DFT results

[r2SCAN+rVV10] triclinic ScPSe2S2 (space group No. 2): bulk modulus B0 = 26 GPa